Calculated properties

compound; symmetry; functional; result
InPu2Cl6; P-31m; r²SCAN+rVV10; "distance to the convex hull 153 meV atom⁻¹; cohesive energy 4.07 eV per atom; volumetric mass density 4.62 g cm⁻³; E_form (SOC) -2.033 eV per atom"
monoclinic RbPdF4; C2/c; r2SCAN meta-GGA; "distance to the convex hull 35 meV atom⁻¹; cohesive energy 3.47 eV per atom; volumetric mass density 4.64 g cm⁻³"
rhombohedral Ce2SeF4; R-3m; r²SCAN+U; "distance to the convex hull 0.0 meV atom⁻¹; volumetric mass density 6.29 g cm⁻³"
BaCuOsO6; C2; r2SCAN meta-GGA; "distance to the convex hull 52 meV atom⁻¹; cohesive energy 4.92 eV per atom; volumetric mass density 6.05 g cm⁻³; E_form (SOC) -1.467 eV per atom"